Computed values

Zr2Pd9In in I4mm by r2SCAN => electrons per atom (filled shells, Zr 4d) 2.7, band centre from the Fermi level (filled shells, Zr 4d) -3.27 eV, electrons per atom (filled shells, Pd 4d) 9.3, band centre from the Fermi level (filled shells, Pd 4d) -3.12 eV, electrons per atom (filled shells, In 5s) 1.2, band centre from the Fermi level (filled shells, In 5s) -5.94 eV
tetragonal AlNiRh<sub>2</sub> in P4/mmm by r2SCAN => electrons per atom (filled shells, Rh 4d) 8.4, band centre from the Fermi level (filled shells, Rh 4d) -3.05 eV, electrons per atom (filled shells, Ni 3d) 8.6, band centre from the Fermi level (filled shells, Ni 3d) -2.35 eV, electrons per atom (filled shells, Al 3p) 2.1, band centre from the Fermi level (filled shells, Al 3p) -4.27 eV
trigonal CoIrO<sub>6</sub>Pd in P-31c by r2SCAN+U => electrons per atom (filled shells, Co 3d) 7.1, band centre from the Fermi level (filled shells, Co 3d) -3.06 eV, electrons per atom (filled shells, Pd 4d) 7.8, band centre from the Fermi level (filled shells, Pd 4d) -4.26 eV, electrons per atom (filled shells, Ir 5d) 6.1, band centre from the Fermi level (filled shells, Ir 5d) -4.98 eV
monoclinic C<sub>12</sub>H<sub>20</sub>N<sub>2</sub>O<sub>2</sub>S in P2<sub>1</sub> by r2SCAN+rVV10 => electrons per atom (filled shells, C 2p) 2.8, band centre from the valence band top (filled shells, C 2p) -4.46 eV, electrons per atom (filled shells, H 1s) 0.7, band centre from the valence band top (filled shells, H 1s) -4.53 eV, electrons per atom (filled shells, O 2p) 4.6, band centre from the valence band top (filled shells, O 2p) -3.42 eV